DFT results

[PBE] CoHf2O5 (space group Cmcm, No. 63): total spin moment = 0.00 μB per formula unit
[r²SCAN] Sr2NiSi (space group Amm2, No. 38) (remark: the magnetic order is undecided): magnetic moment = 0.00 μB per formula unit
[r2SCAN+rVV10] SnGeO3 (space group R-3, No. 148): magnetic moment = 0.00 μB per formula unit
[r²SCAN] Ag2GaBS4 (space group I-4, No. 82): total magnetization per formula unit = 0.00 μ_B
[optB86b-vdW] Ag3RuS8 (space group P2/m, No. 10): magnetic moment = 0.00 μB per formula unit
[HSE06] Na2YCuSe3 (space group P63/mmc, No. 194): net moment per formula unit = 0.00 μB
[r²SCAN] CeRhSb (space group Pnma): magnetic moment = 0.00 μB per formula unit
[r2SCAN+rVV10] Hf4Te9 (space group P-3m1, No. 164) (remark: the magnetic order is undecided): magnetic moment = 0.48 μB/formula unit